Computed values

According to r2SCAN+U, braunite Mn7SiO12 (at 600 K) has an a-axis phonon thermal conductivity κph of 2.1 W/m-K, a κL along b of 2.1 W/m-K and a c-axis phonon thermal conductivity kph of 2.4 W/m-K. According to r2SCAN, BaTeO4 in P21/c, #14 (at 600 K) has a lattice thermal conductivity of 1.2 W/m-K, a lattice thermal conductivity κl in the absence of isotopic disorder of 1.2 W/m-K, a κph with boundary scattering for 100 nm grains of 1.0 W/m-K, a phonon thermal diffusivity of 0.52 mm²/s, a volumetric heat capacity at constant volume of 2.26 MJ/(m³ K) and a heat-capacity-weighted anharmonic linewidth (% of frequency) of 3.9.